Simulation summary

| Formula | Space group | Functional | Remark | Energy of formation [eV/atom] |
|---|---|---|---|---|
| iron nickel arsenide (FeNi₃As₈) | No. 10 | r²SCAN | - | -0.24 |
| lithium cadmium protactinium sulfide (LiCdPaS₄) | No. 74 | r²SCAN | - | -1.43 |
| MnH₂I₅ | No. 1 | r2SCAN+U+rVV10 | - | -0.21 |
| CuNbO₃Cl | No. 2 | r²SCAN | - | -1.95 |
| strontium ruthenium oxide (Sr₃RuO₅) | No. 127 | r²SCAN | - | -2.48 |
| BaBiAsO₆ | No. 149 | MS-PBEl | - | -1.51 |
| K2NaLiZn2Se4 | C222 | PET-OMat-S (machine-learned potential) | - | -0.99 |
| Ba₆N₃HCl₂ | No. 164 | r2SCAN+rVV10 | - | -1.35 |
| barium palladium germanide (Ba₂PdGe₃) | No. 69 | r²SCAN | - | -0.74 |
| tungsten rhenium iodide (WRe₂I₉) | No. 11 | r2SCAN+rVV10 | - | -0.09 |
| copper mercury indium selenide (CuHg₂InSe₄) | No. 8 | vdW-DF3-opt2 | doubtful: it includes the strain energy of another functional's geometry | -0.24 |
| intermetallic Ir₄NiCu₅ | No. 156 | PBEsol | - | 0.11 |